First-principles data

compound & symmetry & method & volume of the conventional unit cell [Å³] & number of atoms in the cell \\
\hline
Sn$_{2}$Al$_{2}$Ba & No. 129 & r²SCAN+SOC & 275.8 & 10 \\